Q: What does DFT-r2SCAN give for Ta2Fe4GaAl (R-3m)?
A: The unit cell volume (hexagonal axes) is 301.7 Å³ and the number of atoms in the cell is 24.

Task: estimate the MACE-MPA-0 (machine-learned potential) result for Mo2PtAg (Pmm2).
Answer: unit cell volume 63.26 Å³ and number of atoms in the cell 4